Computed values

crystal; space group; theory; remark; result
Gd3AuO6; P-1; r2SCAN meta-GGA; -; magnetic moment 0.00 μB/formula unit
HfCo2P2; I4/mmm; r2SCAN meta-GGA; other calculations of this phase find no net moment; net magnetic moment per formula unit 1.28 μB
DyTl; Pm-3m; r2SCAN meta-GGA; 4f moments left out; magnetic moment 0.00 μB per formula unit
Hf3ZrN4; Cmmm; r2SCAN meta-GGA; -; magnetic moment 0.00 μB/formula unit
SeOBr2; P21/c; r2SCAN+D4; -; net magnetic moment 0.00 μB per formula unit
Nb3V3Fe5Zn; R3m; DFT (PBE); another spin order may be lower; total spin moment 6.83 μB/formula unit
Al6TaV3O16; P1; HSE06 hybrid DFT; the magnetic order is undecided; net moment per formula unit 2.00 μB
Ba2Cu2SbO6; C2/m; r2SCAN meta-GGA; -; net moment 1.00 μB per formula unit